Simulation summary

Q: What does r2SCAN+U give for Cr2Te4O11 (space group P21/c)?
A: The electron density-of-states effective mass is 9.8 m0, the effective density of states at the conduction band edge at 300 K is 7.7e+20 cm⁻³, the energy of the next same-spin conduction band above the lowest conduction band is 0.00 eV, the hole effective mass m_p* is 10 m0, the hole DOS effective mass is 11 m0 and the hole effective density of states (Nv) at 300 K is 8.6e+20 cm⁻³.

Q: What does r2SCAN give for the (301) surface of LiRuO2 (space group Pnnm) (ending in LiRuO2 over LiRuO2)?
A: The O surface-atom displacement along the outward normal, referenced to the slab center is 0.00 angstrom, the Li surface-atom displacement along the outward normal, referenced to the slab center is -0.03 angstrom and the Ru surface-atom displacement along the outward normal, referenced to the slab center is -0.24 angstrom.

Q: What does r2SCAN give for Mn3FeTe6 (space group R3)?
A: The relative change in magnetic moment per unit volumetric strain, (dM/M)/(dV/V) is 0.65 and the modulus of hydrostatic compression is 45.7 GPa.

Q: What does r2SCAN+rVV10 give for glassy HfO2-TiO2 (molar ratio 59:41) (remark: a learned potential made the glass)?
A: The mass density ρ_m is 7.32 g/cm³.

Task: estimate the r2SCAN result for Sc3CrMn8 (space group P1).
Answer: second-order elastic constant C24 -7.1 GPa, second-order elastic constant C25 -1.1 GPa, second-order elastic constant C26 3.2 GPa, second-order elastic constant C34 6.5 GPa, second-order elastic constant C35 4.0 GPa and second-order elastic constant C36 -2.9 GPa

Task: estimate the MACE-MPA-0 (machine-learned potential) result for IrCo3Ni (space group Imm2).
Answer: heat of formation 0.05 eV per atom

Task: estimate the PBEsol result for LaWB4 (space group Pbam).
Answer: mean atomic volume 11.3 Å^3/atom

Task: estimate the r2SCAN result for YPdF6 (space group P-1).
Answer: splitting between the top valence band and the next same-spin band 1.02 eV